Calculated properties

Within r2SCAN meta-GGA, Pb$_{3}$InO [#221] is found to have a unit-cell volume of 127.3 Å³ and a number of atoms in the cell of 5. AlAsSSe$_{3}$ [#1] was studied in DFT (PBEsol), where its volume of the conventional unit cell equals 152.5 Å³ and its number of formula units Z equals 1. Within PET-MAD-S 1.6 (machine-learned potential), Ge$_{5}$Si$_{9}$ [#160] is found to have a unit-cell volume (hexagonal axes) of 883.2 Å³, a number of formula units Z of 3 and a volume per atom of 21.03 Å³. niobium gallium carbide [#160] was studied in WC, where its cell volume V (hexagonal axes, 12 atoms) equals 170.3 Å³. AgB3P3 [Pm] was studied in PET-OMAD-S (machine-learned potential), where its unit cell volume equals 115.8 Å³ and its number of atoms in the cell equals 7. C$_{26}$H$_{27}$NO$_{4}$ [#1] was studied in r2SCAN+rVV10, where its unit cell volume equals 524.3 Å³, its number of formula units Z equals 1 and its volume per atom equals 9.040 Å³. Within DFT (PBEsol), NaHgF3 [R3c] is found to have a volume of the conventional unit cell (hexagonal axes, Z = 6) of 449.5 Å³ and a volume per atom of 14.98 Å³. HfV$_{2}$Ag$_{2}$ [#63] was studied in r2SCAN meta-GGA, where its unit-cell volume equals 334.5 Å³, its number of atoms in the cell equals 20 and its volume per atom equals 16.72 Å³. Within DFT-LDA, YAg3AuIn [R3m] is found to have a unit cell volume (hexagonal axes) of 338.3 Å³, a number of formula units Z of 3 and a volume per atom of 18.80 Å³. TaMo$_{7}$ [#71] was studied in r2SCAN meta-GGA, where its unit-cell volume (16 atoms) equals 254.3 Å³. Cu$_{2}$ZrTe$_{3}$ [#11] was studied in rVV10, where its unit cell volume (Z = 2) equals 317.4 Å³. MgZr$_{3}$N [#221] was studied in r2SCAN+SOC, where its cell volume (Z = 1) equals 92.24 Å³.